DFT results

| formula | symmetry | case | theory | result |
|---|---|---|---|---|
| BaZn(CO3)F2 | P63/m | (10-12) surface, ending in F over O | r²SCAN | outer atoms move out from slab middle (F) -0.31 Å |
| monoclinic Cr₂FeCsO₈ | C2/m | - | r2SCAN + SOC | magnetic anisotropy constant 0.028 MJ/m³; magnetic anisotropy energy 0.036 meV per magnetic atom |